Computed values

* ThCe3N4Te2 in P4mm, No. 99: DFT-r2SCAN volume of the conventional unit cell (Z = 1) 209.0 Å³
* ZnVO3 in Pnma: DFT-r2SCAN volume of the conventional unit cell 191.2 Å³, number of atoms in the cell 20, volume per atom 9.560 Å³
* ZnBaO2 in R-3m, No. 166: DFT-r2SCAN volume of the conventional unit cell (hexagonal axes, Z = 3) 267.0 Å³
* C20H25NO5 in P1, No. 1: r2SCAN+rVV10 volume of the conventional unit cell (Z = 1) 419.2 Å³
* GeSe2 in P42/nmc, No. 137: r2SCAN+rVV10 volume of the conventional unit cell (Z = 2) 153.4 Å³, volume per atom 25.57 Å³
* IrCaSr2 in Pnma, No. 62: r2SCAN+SOC volume of the conventional unit cell 538.4 Å³, number of formula units Z 4
* Fe3Ge in Pm-3n, No. 223: DFT-r2SCAN volume of the conventional unit cell 99.03 Å³, number of formula units Z 2
* PbGeSi4 in P3m1, No. 156: CHGNet 0.3.0 (machine-learned potential) (remark: doubtful: it relaxed to a cell whose proportions differ from the given one's by over 8%) volume of the conventional unit cell 143.8 Å³, number of atoms in the cell 6, volume per atom 23.97 Å³
* wurtzite InN in P63mc, No. 186: DFT-PBEsol volume of the conventional unit cell 61.57 Å³, number of atoms in the cell 4, volume per atom 15.39 Å³
* TaHfN2 in P4/mmm, No. 123: r2SCAN+rVV10 volume of the conventional unit cell (4 atoms) 44.00 Å³, volume per atom 11.00 Å³
* Ba2AuAs in Fm-3m: DFT-PBEsol volume of the conventional unit cell 486.6 Å³, number of atoms in the cell 16
* TiAlCaLaO6 in F-43m, No. 216: DFT (LDA) volume of the conventional unit cell (40 atoms) 429.5 Å³
* MgB8O6 in C2/m, No. 12: DFT-r2SCAN volume of the conventional unit cell (30 atoms) 257.4 Å³
* zinc-blende BeSe in F-43m: DFT-PBEsol volume of the conventional unit cell 134.5 Å³, number of formula units Z 4
* CoNi5 in P4/mmm: DFT-PBEsol volume of the conventional unit cell (Z = 1) 62.28 Å³, volume per atom 10.38 Å³
* AlIrZr in Amm2, No. 38: DFT-r2SCAN volume of the conventional unit cell (24 atoms) 405.4 Å³